[r2SCAN meta-GGA] CaF2 (space group Fm-3m), La on Ca's site next to Na on Ca's site: binding energy ((La(Ca)-Na(Ca))• formed from La(Ca)• + Na(Ca)×, > 0 is attractive) = 0.16 eV, binding energy ((La(Ca)-Na(Ca))× formed from La(Ca)• + Na(Ca)′, > 0 is attractive) = 0.60 eV, binding energy ((La(Ca)-Na(Ca))′ formed from La(Ca)× + Na(Ca)′, > 0 is attractive) = 0.11 eV
[HSE06 hybrid DFT] monoclinic ZrO2 (space group P21/c), vacancy of Zr next to interstitial H (remark: the host may rearrange around v_Zr–H_i(+1); the host may rearrange around v_Zr(0); v_Zr can rearrange into a lower defect): binding energy (Fermi level at the host's own trapped hole's level, > 0 is attractive) = 1.07 eV
[PBE0] α-quartz silica, Mg-K pair (Mg(Si)–Kᵢ): binding energy ((Mg(Si)-Kᵢ)× formed from Mg(Si)′ + Kᵢ•, > 0 is attractive) = 1.83 eV, binding energy ((Mg(Si)-Kᵢ)′ formed from Mg(Si)′′ + Kᵢ•, > 0 is attractive) = 2.61 eV
[HSE06 hybrid DFT] HfSiO4 (space group I41/amd), F on O's site next to Si on Hf's site: binding energy (Fermi level in the middle of the gap, > 0 is attractive) = 0.99 eV, binding energy (neutral defects, > 0 is attractive) = 2.58 eV
[r2SCAN meta-GGA] wurtzite gallium nitride, Al-O pair (AlGa–ON): binding energy ((Al(Ga)-O(N))• formed from Al(Ga)× + O(N)•, > 0 is attractive) = 0.07 eV
[HSE06 hybrid DFT] ordered Hf₀.₅Zr₀.₅O₂ (space group Pc, #7), Al-Si pair (AlHf–SiHf), long-range-ordered alloy (remark: the host may rearrange around Al_Hf–Si_Hf(+2); the host may rearrange around Al_Hf(+1)): binding energy (Fermi level at the host's own trapped hole's level, > 0 is attractive) = 0.63 eV
[r2SCAN meta-GGA] hafnia (HfO₂) (space group Pca2₁, #29), Al-Sr pair (AlHf–SrHf) (remark: the host may rearrange around Al_Hf–Sr_Hf(0)): binding energy ((Al(Hf)-Sr(Hf))× formed from Al(Hf)× + Sr(Hf)×, > 0 is attractive) = 1.27 eV
[HSE06 hybrid DFT] wurtzite aluminum nitride (space group P6₃mc, #186), B-Li pair (BAl–LiAl) (remark: the host may rearrange around B_Al–Li_Al(+2)): binding energy (Fermi level at the valence band maximum, > 0 is attractive) = 0.50 eV